## rhombohedral perovskite GaLaO3, (11-20) slab
band alignment in G0W0 (on r²SCAN's bands) results
remark: about 1.1 eV less on a face of like energy
G0W0 ionization potential of the most stable surface: 7.89 eV
depth of the G0W0 quasiparticle conduction band edge below the vacuum level: 1.84 eV

## monoclinic BLaO6W (#4), (001) slab
band alignment in G0W0 (on r²SCAN's bands) results
G0W0 ionization potential of the most stable surface: 10.48 eV
depth of the G0W0 quasiparticle conduction band edge below the vacuum level: 4.16 eV

## monoclinic Na2O10Te2U (#12), (100) slab
band alignment in G0W0 (on r²SCAN's bands) results
G0W0 ionization potential of the most stable surface: 6.70 eV
depth of the G0W0 quasiparticle conduction band edge below the vacuum level: 2.20 eV